At the r2SCAN meta-GGA level, Cd5SSeTe3 in Cm shows a mean distance from Cd to its 4 nearest neighbours of 2.746 Å.